Computed values

TlCa2SbTe4 in #160 / r2SCAN / formation energy: -1.05 eV/atom
beta-P4S5 / r²SCAN+rVV10 / formation energy: -0.18 eV/atom; vs lab value: P4S5 (P21): formation enthalpy -72.8 kcal/mol (298 K)
LaYCu2O4 in #10 / rSCAN (remark: doubtful: it includes the strain energy of another functional's geometry) / formation energy: -2.58 eV/atom
PbCr2Se4 in P2/m / r²SCAN+rVV10 / formation energy: -0.73 eV/atom
Ba3CaS4 in Pm-3m / PBE / formation energy: -2.05 eV/atom
Cu3Ti3I14 in #1 / r²SCAN+rVV10 / formation energy: -0.63 eV/atom
Ba2YBiO6 in #148 / r2SCAN / formation energy: -2.67 eV/atom
Pb2MgTeO6 in R-3 / r²SCANh / formation energy: -1.60 eV/atom
Na2MgP in #129 / PBEsol / formation energy: -0.44 eV/atom
NaAu3O2 in Ibam / HSE06 / formation energy: -0.33 eV/atom
NbSiP in #129 / r2SCAN / formation energy: -0.72 eV/atom
AgSbO3 in #163 / r²SCAN+rVV10 / formation energy: -1.17 eV/atom
MgMnWBr7 in #3 / r²SCAN+U+rVV10 / formation energy: -1.07 eV/atom
AgInF4 in I41/a / r2SCAN / formation energy: -2.22 eV/atom
BeAl7 in Fm-3m / r2SCAN / formation energy: 0.09 eV/atom
CdPO3 in #148 / r²SCAN+rVV10 / formation energy: -1.79 eV/atom
LaPO4 in #121 / r2SCAN / formation energy: -3.24 eV/atom; vs lab value: LaPO4 (monoclinic, P21/c): formation enthalpy -1912.5 kJ/mol (298 K)
CsHg2AuI6 in #1 / r²SCAN+rVV10 / formation energy: -0.56 eV/atom
NaCrTcO4 in #36 / r²SCAN+U / formation energy: -1.98 eV/atom
Sr2ScO3Cl in #129 / r2SCAN / formation energy: -3.33 eV/atom
Li3ScTiS5 in Cm / vdW-DF3-opt2 / formation energy: -1.61 eV/atom
Sc2ON in P4/mmm / r2SCAN / formation energy: -2.74 eV/atom
SrCuN in #131 / r²SCAN+rVV10 / formation energy: -0.56 eV/atom
Cd2SeBr2 in #119 / HSE06+D3 / formation energy: -0.82 eV/atom